DFT results

Compound, Space group, Method, Result
tetragonal Y-Mn-Pt-Al compound Y2MnPt3Al4, P-4m2, DFT-r2SCAN, formation energy per atom -1.03 eV per atom
orthorhombic Ba3GeAs4, Pnma, r²SCAN+rVV10, hull distance 16 meV atom⁻¹; cohesive energy E_c 3.93 eV per atom; ρ_calc 5.39 g/cm³